Ti2NbB6 [R-3m] by PET-OMAD-S (machine-learned potential) -> volume 8.6 Å³ per atom